Computed values

| Crystal | Symmetry | System | Method | Remark | Result |
|---|---|---|---|---|---|
| ZnTe:Cu ([Cu] = 10^18 cm⁻³, growth temperature 850 °C, anion share 1) | - | - | VASP (PBEsol with hybrid band edges) | - | log₁₀(p/cm⁻³) 17.55; log₁₀ of the solubility C$_{sol}$ in cm⁻³ 19.72; supersaturation of the dopant -0.648 eV |
| Mg$_{3}$AuGa$_{2}$Al$_{3}$ | P$\bar{6}$2m, No. 189 | - | r2SCAN | - | calculated density 4.99 g/cm3; signed distance to the hull of all other phases (positive above) -19 meV/atom; E$_{coh}$ per atom 3.05 eV per atom; density of states at the Fermi level 0.31 per eV per atom |
| RbCr$_{4}$O$_{8}$ | I4/m, No. 87 | - | r2SCAN | - | net magnetization 0.69 Bohr magnetons per atom |
| Mn$_{3}$F$_{8}$ | P2$_{1}$/c, No. 14 | transition: Curie | r²SCAN+U+rVV10 fit to orders, Monte Carlo | - | Curie temperature T$_{C}$ by total-energy mapping 58 K |
| Li$_{2}$O | Fm$\bar{3}$m, No. 225 | under biaxial strain of +1.2% in the (111) plane | r2SCAN | - | total energy per atom referenced to zero strain -0.006 meV/atom; mean biaxial stress (tension positive) 1.538 GPa |
| BaMg$_{5}$Sb$_{4}$ | P$\bar{3}$m1, No. 164 | - | r2SCAN | - | E$_{form}$ -0.72 eV per atom |
| Al$_{3}$(BO$_{3}$)$_{2}$F$_{3}$ | R32, No. 155 | - | r2SCAN | - | E$_{form}$ -3.13 eV per atom |
| CuNiInSb | P2$_{1}$, No. 4 | SL with (m, n) = (2, 2) | SevenNet-0 (machine-learned potential) | - | V/N 17.8 Å³ per atom |
| CdZnS2 | P3m1 | - | PBEsol | without LO-TO splitting | highest Γ-point phonon frequency 325 1/cm |
| LuBiSe | P4/nmm, No. 129 | - | r²SCAN+rVV10 | - | net magnetization 0.00 Bohr magnetons per atom |
| FeGaCl3 | P-1 | - | r²SCAN+U+rVV10 | - | net magnetization 0.00 Bohr magnetons per atom |
| NaMnMoN$_{3}$ | Cc, No. 9 | - | r2SCAN | - | V/N 14.0 Å³ per atom |